Computed values

At the r²SCAN level, ScRhO3 (Pnma) shows an E_f of -2.35 eV/atom.
According to r²SCAN+U, MnGaF5·2H2O (#74) has an E_f of -2.10 eV/atom.
According to GGA-PBEsol, NbIrCo2 (#38) has an E_f of -0.34 eV/atom.
At the RPA@PBEsol level, TiB (#141) (remark: doubtful: it includes the strain energy of another functional's geometry) shows an E_f of -0.82 eV/atom. In the lab, TiB (Pnma) shows a formation enthalpy of -160.25 kJ/mol (298 K).
According to r²SCAN+rVV10, CdInAsS (#160) has an E_f of -0.55 eV/atom.
According to r²SCAN, CoPt9Sn2 (#123) has an E_f of -0.29 eV/atom.
According to r²SCAN, MgSn2 (Fddd) has an E_f of 0.04 eV/atom.
At the vdW-DF2 level, δ-Er2S3 shows an E_f of -2.25 eV/atom.
At the r²SCAN level, Hf8Zr7TcO32 (#1) shows an E_f of -3.60 eV/atom.
At the r²SCAN level, CeEuNi2Sn4 (Amm2) shows an E_f of -0.60 eV/atom.
According to r²SCAN, Li2Mn3Ga2Te8 (F222) has an E_f of -0.54 eV/atom.
At the PET-OMAD-S (machine-learned potential) level, In5AlSb5As (#156) shows an E_f of -0.09 eV/atom.